1. BrClLu2S2 [Pmm2, orthorhombic]: r2SCAN+rVV10 shortest interlayer contact 3.76 Å